gadolinia (Ia-3, No. 206)
functional: r2SCAN
vib. free energy (50 K): 53 meV/atom
vib. free energy (100 K): 51 meV/atom
vib. free energy (200 K): 40 meV/atom
vib. free energy (298 K): 19 meV/atom
vib. free energy (600 K): -81 meV/atom
vib. free energy (1000 K): -270 meV/atom

WHfSrO6 (P-31c, No. 163)
functional: r2SCAN
vib. free energy (50 K): 65 meV/atom
vib. free energy (100 K): 63 meV/atom
vib. free energy (200 K): 51 meV/atom
vib. free energy (298 K): 32 meV/atom
vib. free energy (600 K): -62 meV/atom
vib. free energy (1000 K): -242 meV/atom